First-principles data

- SnTi2Cu3Na6O12 (#12): r2SCANh (remark: the magnetic order is undecided) net moment 0.0 μB per atom